First-principles data

Formula	Symmetry	Method	Result
BeAl3As3Se	Pmn21	HSEsol	cell volume V 336.6 Å³; number of atoms in the cell 16
Al6NP2As3	Cm	GFN1-xTB (tight binding)	cell volume V (24 atoms) 474.5 Å³; volume per atom 19.77 Å³
Ba3Al5	No. 194	r²SCAN	cell volume V 469.6 Å³; number of formula units Z 2
Mg3ZnO4	No. 123	GGA-PBEsol	cell volume V 75.57 Å³; number of atoms in the cell 8; volume per atom 9.446 Å³
Ta4WC5	No. 166	GGA-PBEsol	cell volume V (hexagonal axes) 324.6 Å³; number of formula units Z 3; volume per atom 10.82 Å³
NaYBr4	No. 10	r2SCAN+rVV10	cell volume V (6 atoms) 188.5 Å³
In2Ga3Sb5	No. 119	r²SCAN	cell volume V 626.4 Å³; number of formula units Z 2; volume per atom 31.32 Å³
InAl2Ga4P4Sb3	No. 8	r²SCAN	cell volume V 683.7 Å³; number of atoms in the cell 28
Pd3Ag2AuO6	No. 10	MACE-MPA-0 (machine-learned potential)	cell volume V 167.5 Å³; number of atoms in the cell 12; volume per atom 13.96 Å³
CaPd2P2	I4/mmm	r²SCAN	cell volume V (10 atoms) 166.5 Å³
Hf2ZnAl	No. 38	MACE-MPA-0 (machine-learned potential)	cell volume V 147.8 Å³; number of formula units Z 2; volume per atom 18.47 Å³
ScTiPt2	No. 51	r²SCAN	cell volume V (Z = 2) 132.4 Å³; volume per atom 16.55 Å³
CeCu2Si2	No. 139	r²SCAN	cell volume V (10 atoms) 161.3 Å³; volume per atom 16.13 Å³
Cd5MgS5Se	No. 157	GGA-PBEsol	cell volume V 298.6 Å³; number of atoms in the cell 12; volume per atom 24.88 Å³
Ca2BiI	No. 166	GGA-PBEsol	cell volume V (hexagonal axes) 413.2 Å³; number of formula units Z 3; volume per atom 34.43 Å³
Pt2Pd3Cu	No. 123	EAM (force field)	cell volume V 85.73 Å³; number of formula units Z 1
Pb6CdSTe6	No. 160	GGA-PBEsol	cell volume V (hexagonal axes) 1312 Å³; number of formula units Z 3
Cd5Te3Se2	No. 160	rev-vdW-DF2	cell volume V (hexagonal axes) 980.1 Å³; number of formula units Z 3
zinc-blende GaP	No. 216	r2SCAN+rVV10	cell volume V (8 atoms) 160.7 Å³
high-pressure clinoenstatite (MgSiO3)	No. 15	GGA-PBEsol	cell volume V 405.1 Å³; number of atoms in the cell 40
Ca3Zn3Ga2	No. 63	r²SCAN	cell volume V 707.5 Å³; number of atoms in the cell 32
Y2CoInGa	Cm	GGA-PBEsol	cell volume V (Z = 4) 422.7 Å³
tetragonal Heusler Rh2FeSn	-	optB88-vdW	cell volume V (Z = 2) 121.7 Å³
cubic LaAlO3	No. 221	PBEsol+D3(BJ)	cell volume V 52.97 Å³; number of formula units Z 1; volume per atom 10.59 Å³
CaLa2AuAl3Ge2	No. 38	PET-OMat-S (machine-learned potential)	cell volume V 407.6 Å³; number of formula units Z 2
La2Ni3Ga5	No. 72	r²SCAN	cell volume V (40 atoms) 712.4 Å³
Ba3LaTa4Ir4	No. 107	r²SCAN	cell volume V 631.8 Å³; number of formula units Z 2
Zr3Mo5	No. 229	SevenNet-l3i5 (machine-learned potential)	cell volume V (Z = 2) 287.6 Å³; volume per atom 17.98 Å³
ThIrSn	No. 189	r²SCAN	cell volume V (9 atoms) 204.3 Å³; volume per atom 22.70 Å³
antifluorite Li2Te	-	revPBE+D3	cell volume V (Z = 4) 264.4 Å³; volume per atom 22.04 Å³
Ti6CoBi2	No. 189	GGA-PBEsol	cell volume V (Z = 1) 159.5 Å³
Ti4WCo3	No. 123	r²SCAN	cell volume V (8 atoms) 112.4 Å³